DFT results

crystal & symmetry & functional & remark & result \\
\hline
AlPtCuMg & F4̄3m, cubic & PBEsol & - & unit cell volume 228.4 Å³; number of formula units Z 4; volume per atom 14.28 Å³ \\
TaAlBa₂O₆ & Fm3̄m, cubic & r²SCAN & - & unit cell volume (Z = 4) 506.8 Å³; volume per atom 12.67 Å³ \\
B3 AlSb & - & PBEsol+D3 & - & unit cell volume (Z = 4) 233.6 Å³ \\
Sn₂GeSiO₈ & Cmmm, orthorhombic & PBE & - & unit cell volume 256.2 Å³; number of atoms in the cell 24 \\
Au₉Ag₂Sr₃ & Immm, orthorhombic & r²SCAN & - & unit cell volume (28 atoms) 626.1 Å³; volume per atom 22.36 Å³ \\
Ga₅P₃Se₃ & Cc, monoclinic & r²SCAN+rVV10 & - & unit cell volume 971.1 Å³; number of atoms in the cell 44 \\
Ti4NbVSi4 & P4/m & PET-MAD-S 1.6 (machine-learned potential) & - & unit cell volume (10 atoms) 149.1 Å³; volume per atom 14.91 Å³ \\
CuPt₂Ir & R3̄m, rhombohedral & r²SCAN & - & unit cell volume (hexagonal axes) 170.2 Å³; number of formula units Z 3 \\
Mn₃VC & P4/mmm, tetragonal & r²SCAN & - & unit cell volume (Z = 1) 61.75 Å³ \\
In₄Ba₅Te₄S₇ & Imm2, orthorhombic & BLYP & - & unit cell volume (40 atoms) 1413 Å³ \\
elpasolite ScLiK₂F₆ & - & optPBE-vdW & - & unit cell volume 556.3 Å³; number of formula units Z 4; volume per atom 13.91 Å³ \\
Zr₄C₂SO & R3̄m, rhombohedral & SG4 & - & unit cell volume (hexagonal axes, Z = 3) 328.2 Å³; volume per atom 13.67 Å³ \\
Cu₃Ni & Cmme, orthorhombic & EAM (force field) & doubtful: it relaxed to a cell whose proportions differ from the given one's by over 8% & unit cell volume 194.6 Å³; number of formula units Z 4 \\
Cu₂Y & Imma, orthorhombic & r²SCAN & - & unit cell volume (12 atoms) 211.6 Å³ \\
CuIrHfSc & F4̄3m, cubic & mBEEF & - & unit cell volume 266.8 Å³; number of formula units Z 4 \\
AgCuBa₄Sb₂O₈ & I4/mmm, tetragonal & PBEsol & - & unit cell volume (Z = 2) 581.6 Å³ \\
CoMoNbTi & Imm2, orthorhombic & PET-OMat-S (machine-learned potential) & - & unit cell volume (8 atoms) 122.5 Å³ \\
La2In2Ge & Cmcm & r²SCAN & - & unit cell volume (20 atoms) 575.1 Å³ \\
Cs3Rb2Br5 & C2/m & r²SCAN+rVV10 & - & unit cell volume 883.2 Å³; number of atoms in the cell 20; volume per atom 44.16 Å³ \\
AgCuSi₂N₂O₂ & Pm, monoclinic & MACE-MPA-0 (machine-learned potential) & - & unit cell volume (Z = 1) 108.5 Å³ \\
Hf₂PbCaO₆ & Pmm2, orthorhombic & PBEsol & - & unit cell volume 137.9 Å³; number of formula units Z 1 \\
Cu₃KRb₂Cl₆ & C2/m, monoclinic & r²SCAN & - & unit cell volume 925.7 Å³; number of atoms in the cell 24 \\
AlB2-type MgB₂ & P6/mmm, hexagonal & PBEsol & - & unit cell volume (3 atoms) 28.43 Å³; volume per atom 9.478 Å³ \\
zinc-blende InP & F-43m & PBEsol & - & unit cell volume (8 atoms) 202.2 Å³ \\